Within DFT-PBEsol, SrNiCu2 in R3m, #160 is found to have a unit-cell volume (hexagonal axes) of 222.3 Å³ and a number of formula units Z of 3. Within DFT-PBEsol, ε-Cu3Sn in Pmmn is found to have a cell volume V (Z = 2) of 110.8 Å³. Within PET-OMAD-S (machine-learned potential), HfZrTi2Ni4Si4 in Cm, #8 (remark: doubtful: it relaxed to a cell whose proportions differ from the given one's by over 8%) is found to have a conventional cell volume of 341.9 Å³, a number of formula units Z of 2 and a volume per atom of 14.25 Å³. Within r²SCAN+U, Mn2O(SO4) in I41/amd is found to have a unit-cell volume of 394.9 Å³ and a number of atoms in the cell of 32. Mg4LaGa3 in P4/mmm was studied in DFT-PBEsol, where its cell volume V equals 177.0 Å³ and its number of atoms in the cell equals 8. CaSnTe2 in P1, #1 was studied in DFT-PBEsol, where its conventional cell volume equals 125.2 Å³, its number of formula units Z equals 1 and its volume per atom equals 31.30 Å³. ScInS3 in Cmc21, #36 was studied in r²SCAN+rVV10, where its cell volume equals 465.4 Å³, its number of formula units Z equals 4 and its volume per atom equals 23.27 Å³. BaK2S2 in P-3m1, #164 was studied in DFT-PBEsol, where its conventional cell volume equals 158.4 Å³ and its number of formula units Z equals 1. Hg5Se4Te in R3m, #160 was studied in r²SCAN-L, where its conventional cell volume (hexagonal axes) equals 949.4 Å³ and its number of formula units Z equals 3. HfZrZnN in Cmcm, #63 was studied in DFT-r2SCAN, where its conventional cell volume equals 244.5 Å³ and its number of formula units Z equals 4. Within DFT-r2SCAN, Lu2AsTe in P-6m2, #187 is found to have a unit cell volume (16 atoms) of 404.2 Å³ and a volume per atom of 25.26 Å³. Rb3FeH6 in Fm-3m, #225 was studied in DFT-HSE06, where its unit-cell volume (40 atoms) equals 640.1 Å³ and its volume per atom equals 16.00 Å³. Within RPBE, tetragonal zircon BiVO4 is found to have a volume of the unit cell (24 atoms) of 365.0 Å³ and a volume per atom of 15.21 Å³. NaBiSnCl6 in P-31c, #163 was studied in r²SCAN+rVV10, where its unit cell volume equals 508.7 Å³ and its number of formula units Z equals 2. Within DFT-r2SCAN, Th2Pt5In4 in R3m, #160 is found to have a unit cell volume (hexagonal axes, Z = 3) of 719.4 Å³. vacancy-ordered double perovskite Cs2PbCl6 was studied in DFT-PBE, where its unit-cell volume equals 1271 Å³ and its number of atoms in the cell equals 36. Cs5CuBi2 in R-3m, #166 was studied in DFT-r2SCAN, where its cell volume (hexagonal axes) equals 1125 Å³ and its number of formula units Z equals 3. Within MACE-MPA-0 (machine-learned potential), Ti3TaAl4 in C2, #5 is found to have a unit cell volume of 260.5 Å³, a number of atoms in the cell of 16 and a volume per atom of 16.28 Å³. Within PBE+D3, In2PAs in R3m, #160 is found to have a conventional cell volume (hexagonal axes, 12 atoms) of 334.1 Å³. Fe3CoPtNi in P3m1, #156 was studied in MACE-MPA-0 (machine-learned potential), where its cell volume V equals 74.75 Å³, its number of formula units Z equals 1 and its volume per atom equals 12.46 Å³. Within DFT-PBE, W3Ta in P2/m, #10 is found to have a cell volume (4 atoms) of 66.27 Å³. BaCa3Ge4O12 in Pm, #6 was studied in DFT-PBEsol, where its volume of the unit cell (20 atoms) equals 217.0 Å³. Within MACE-MPA-0 (machine-learned potential), LiGaGeO4 in I-4, #82 is found to have a volume of the unit cell of 184.4 Å³, a number of formula units Z of 2 and a volume per atom of 13.17 Å³. TaNb2Mo3 in Cmmm, #65 was studied in DFT-PBEsol, where its unit cell volume equals 195.6 Å³ and its number of atoms in the cell equals 12. Pb2BiNbO6 in P4/mmm, #123 was studied in DFT-PBEsol, where its unit-cell volume equals 149.0 Å³ and its number of atoms in the cell equals 10. CoNiSi4 in R-3m, #166 was studied in GFN1-xTB (tight binding), where its unit cell volume (hexagonal axes) equals 255.2 Å³, its number of atoms in the cell equals 18 and its volume per atom equals 14.18 Å³. Within r²SCAN+rVV10, CaGa6Te10 in C2, #5 is found to have a volume of the conventional unit cell (68 atoms) of 2167 Å³. Within MS-B86bl, CrFe3 in Pm-3n (remark: doubtful) is found to have a cell volume of 94.63 Å³ and a number of atoms in the cell of 8. ZrGeSb in P4/nmm, #129 was studied in r²SCAN+SOC, where its unit cell volume (Z = 2) equals 127.2 Å³ and its volume per atom equals 21.20 Å³. ScPtSn in P-62c, #190 was studied in DFT-r2SCAN, where its cell volume equals 350.1 Å³ and its number of atoms in the cell equals 18. Within r²SCAN+U, AgCuFeCrO4 in R3m, #160 is found to have a unit-cell volume (hexagonal axes) of 281.0 Å³, a number of atoms in the cell of 24 and a volume per atom of 11.71 Å³. Within DFT-r2SCAN, NiPd3AuCdAl3 in Amm2, #38 is found to have a unit-cell volume of 528.5 Å³ and a number of atoms in the cell of 36.